[MACE-MPA-0 (machine-learned potential)] Ru₃NiAl₆ (Amm2): unit-cell volume (20 atoms) = 270.1 Å³, volume per atom = 13.50 Å³
[SCAN+rVV10] YCu3As2 (P-3m1): unit-cell volume (6 atoms) = 94.84 Å³
[vdW-DF3-opt1] ZrMoNbN₃ (P3m1): unit-cell volume (6 atoms) = 64.97 Å³, volume per atom = 10.83 Å³
[r²SCAN+rVV10] PaICl (C2/m): unit-cell volume = 350.6 Å³, number of atoms in the cell = 12, volume per atom = 29.22 Å³
[r2SCAN] CaRhF₇ (P2₁): unit-cell volume (Z = 2) = 262.8 Å³
[mBEEF] GdGaO₃ (Pm-3m): unit-cell volume (5 atoms) = 55.70 Å³
[PBE] ErCuSn (P63mc): unit-cell volume (6 atoms) = 127.9 Å³, volume per atom = 21.31 Å³
[PBEsol] SnBiSbS₄ (I-4m2): unit-cell volume = 346.8 Å³, number of formula units Z = 2
[PET-OMAD-S (machine-learned potential)] InGa5PAs5 (P3m1): unit-cell volume (Z = 1) = 278.1 Å³
[PBEsol] double perovskite La₂FeCoO₆ (R-3): unit-cell volume (hexagonal axes) = 333.6 Å³, number of atoms in the cell = 30
[PET-OMAD-S (machine-learned potential)] IrPt (R-3m): unit-cell volume (hexagonal axes) = 87.15 Å³, number of atoms in the cell = 6
[HSE06] Sr2Ge4Te5S (C2/m): unit-cell volume = 696.7 Å³, number of formula units Z = 2